Cs4CuAgAs2 [C2/m, No. 12] / DFT-r2SCAN / unit cell volume (16 atoms) 577.6 Å³ / volume per atom 36.10 Å³